Calculated properties

crystal, space group, functional, r²SCAN-calculated μ_0M_s [T]
FeZn, P4/mmm, r2SCAN, 1.18